First-principles data

We ran PET-OMat-S (machine-learned potential) on Sr2HfTiO6 (P4/mmm, no. 123) and found that its cell volume V is 132.2 Å³, its number of atoms in the cell is 10 and its volume per atom is 13.22 Å³.
We ran DFT-HSE06 on SnSe2 (tin diselenide) (I4/mcm, no. 140) and found that its volume of the conventional unit cell is 308.7 Å³, its number of formula units Z is 4 and its volume per atom is 25.72 Å³.
When MoSSe (P3m1) is calculated with GFN1-xTB (tight binding) (remark: doubtful: it relaxed to a cell whose proportions differ from the given one's by over 8%), the unit cell volume is 228.0 Å³ and the number of formula units Z is 4.
We ran DFT-r2SCAN on KZnHgGaSe4 (I-4, no. 82) and found that its unit-cell volume is 453.6 Å³ and its number of atoms in the cell is 16.
When MgAl2TiN4 (P-6m2) is calculated with PET-OMAD-S (machine-learned potential), the unit-cell volume is 86.51 Å³ and the number of atoms in the cell is 8.
When Mg3WCu12 (P4/mmm, no. 123) is calculated with SevenNet-l3i5 (machine-learned potential), the conventional cell volume is 212.4 Å³ and the number of formula units Z is 1.
We ran DFT-r2SCAN on L12 PdCu3 and found that its conventional cell volume is 49.51 Å³ and its number of atoms in the cell is 4.
We ran r2SCAN+rVV10 on HfSTe (P3m1, no. 156) and found that its cell volume (3 atoms) is 79.53 Å³.